compound & symmetry & system & method & remark & result \\
\hline
InTe2 & Cmcm & - & r²SCAN+rVV10 & - & V/N 30.8 A^3/atom \\
HBO$_{2}$ & #9 & - & r²SCAN & - & shear modulus of elasticity 75 GPa; Young's modulus (Y) 167 GPa \\
melt-quenched amorphous Ge$_{0.4}$Zn$_{0.37}$B$_{0.23}$O$_{x}$ & - & - & r²SCAN with HSE06's shift & a learned potential made the glass & optical constant n at 633 nm 1.770 \\
La5O4(SeO3)2Cl3 & C2/m & - & r²SCAN shifted to the HSE06 gap & - & photon energy hν at the 1 per micron onset of direct absorption 5.63 eV; calculated onset–gap separation (E$_{onset}$ − E$_{gap}$) 0.32 eV; photon energy hν at the 10 per micron onset of direct absorption 5.97 eV; absorption coefficient at 589 nm from direct transitions 0.00 per μm; theoretical maximum power conversion efficiency of a 0.5 μm thick solar cell from direct absorption 0.0 % \\
TiHfBa$_{2}$O$_{6}$ & #99 & Al dopant on a Ti site (Al$_\text{Ti}$) & r²SCAN with HSE06 band edges & - & ZPL position for electron capture by a center of charge 0 3.13 eV; Franck-Condon shift d$_{FC}$ for capture of an electron by a center of charge 0 1.13 eV; mean phonon energy ħω for electron capture at q = 0 51 meV; lower limit on the Huang–Rhys factor for electron capture by a center of charge 0 21.9; classical ΔE$_{b}$ for nonradiative electron capture at charge 0 0.89 eV; peak emission energy E$_{em}$ for electron capture at charge 0 (if radiative) 2.00 eV \\
MoScLaO$_{6}$ & #149 & - & r²SCAN & - & Froehlich coupling parameter of the electron polaron 4.78; electron polaron binding energy 338 meV; average ħω_LO 65 meV \\
PtNbHf$_{2}$ & #123 & - & r²SCAN & - & per-atom electron population of the occupied Hf(5d) states 3.0; band center ε_5d − E$_{F}$ of occupied Hf states -2.19 eV; per-atom electron population of the occupied Nb(4d) states 4.4; band center ε_4d − E$_{F}$ of occupied Nb states -1.45 eV; per-atom electron population of the occupied Pt(5d) states 8.9; band center ε_5d − E$_{F}$ of occupied Pt states -4.13 eV \\
TiAl3-type InPd$_{3}$ & #139 & - & PET-OMat-S (machine-learned potential) & without LO-TO splitting & ω$_{max}$(Γ) 190 cm^-1 \\
hafnon (HfSiO$_{4}$) & - & biaxially strained by +3% in the (001) plane & HSE06+BSE & - & binding energy E$_{b}$ of the lowest-energy direct exciton 1.085 eV; first bright exciton energy E$_{X}$ 6.127 eV; refractive index at 589 nm including excitonic effects 2.015 \\
BaSrPt & P3m1 & - & r²SCAN+rVV10 & - & N(E$_{F}$) with SOC 0.37 per eV per atom \\
In$_{2}$CuF$_{8}$ & #12 & - & r²SCAN+U & - & EFG V$_{zz}$ (Cu) 25.8 ×10²¹ V/m²; η of the EFG at Cu 0.21; size of the Cu NMR quadrupolar coupling C$_{Q}$ 137 MHz; frequency of the uppermost Cu NQR line 69.1 MHz; EFG V$_{zz}$ (In) -6.28 ×10²¹ V/m²; η of the EFG at In 0.79 \\
Cd4MgSe2Te3 & Imm2 & - & GGA-PBEsol & - & V/N 31.5 A^3/atom \\
Ga$_{2}$Au$_{3}$Pd$_{3}$ & #189 & - & r²SCAN & metallic, and in good metals electrons carry most of the heat & bulk modulus divided by modulus of rigidity 5.10; longitudinal speed of sound 3.77 km s⁻¹; transverse speed of sound 1.49 km s⁻¹; mean sound velocity v$_{m}$ 1.68 km s⁻¹; characteristic Debye temperature Θ 200 K; minimum lattice thermal conductivity 0.60 W/(m·K) \\
Cs2LiAlCl6 & Fm-3m & at 0.5 GPa & G0W0+BSE & - & binding energy E$_{b}$ of the lowest-energy direct exciton 0.834 eV; refractive index at 589 nm including excitonic effects 1.771 \\
NiRuSrSi$_{2}$ & #119 & Cu dopant on a Ni site (Cu$_\text{Ni}$), 1-in-5 replacement & HSE & - & density of states within about 0.4 eV of the Fermi energy 0.295 states/eV per atom \\
Zn$_{2}$PdMg & #123 & - & r²SCAN & - & density of states within about 0.2 eV of the Fermi energy 0.277 states/eV per atom; average Fermi velocity 11.43 10⁵ m/s; free-carrier plasma energy averaged over all directions 8.492 eV; ħω_p,ab 8.879 eV; c-axis Drude plasma frequency 7.659 eV; mean ρ$_{0}$ × λ over crystal directions 8.382 10⁻¹⁶ Ω m² \\